{"formula": "sodium trititanate (Na₂Ti₃O₇)", "sg": "P2₁/m", "case": "(100)-oriented surface", "xc": "band alignment in G0W0 (on r²SCAN's bands)", "surface ionisation energy by G0W0 at the most stable face [eV]": 6.41, "surface electron affinity by G0W0 [eV]": 1.10}